Computed values

crystal, space group, method, result
trigonal TaNbSi, "P3m1, no. 156", PBEsol, elastic stiffness constant C13 152.9 GPa; elastic stiffness constant C33 269.9 GPa; elastic stiffness constant C44 81.51 GPa; Drude plasma energy ħω_p averaged over directions 5.029 eV; in-plane Drude plasma frequency 5.292 eV; Drude ħω_p (c-axis component) 4.457 eV
TaMo2, I4/mmm, PBEsol, elastic stiffness constant C13 166.6 GPa; elastic stiffness constant C33 435.5 GPa; elastic stiffness constant C44 102.5 GPa; VRH Poisson's ratio 0.306; longitudinal wave velocity of the polycrystalline aggregate 5.675 km/s; isotropic aggregate VS 3.002 km/s
TaTiC2, R-3m, PBEsol, elastic stiffness constant C13 171.4 GPa; elastic stiffness constant C33 549.7 GPa; elastic stiffness constant C44 238.1 GPa; VRH Poisson's ratio 0.207; longitudinal wave velocity of the polycrystalline aggregate 7.699 km/s; isotropic aggregate VS 4.679 km/s
CdCS3, R-3c, PBEsol, elastic stiffness constant C13 40.68 GPa; elastic stiffness constant C33 53.97 GPa; elastic stiffness constant C44 15.56 GPa; VRH Poisson's ratio 0.346; longitudinal wave velocity of the polycrystalline aggregate 4.611 km/s; isotropic aggregate VS 2.240 km/s